Calculated properties

We ran r2SCAN+SOC on holes in MgSnAsP [Cc] and found that its (S²σ/τ)_max at T = 300 K subject to abs(S) ≥ 100 μV/K is 9.4 ×10¹⁰ W/(m K² s).

We ran r2SCAN+rVV10 on BaNiIn [P2_1/m] and found that its σ_abs/V for a small spherical nanoparticle in water at λ = 400–700 nm is 25 μm²/μm³ and its σ_abs/V for a small spherical nanoparticle in water at λ = 700–1350 nm is 7.5 μm²/μm³.